crystal  symmetry  functional  result
Al2As2GaSb  Imm2  PBEsol  unit cell volume 297.2 Å³; number of atoms in the cell 12
RbKMg2Sb2  P4mm  r²SCAN+rVV10  unit-cell volume (6 atoms) 195.1 Å³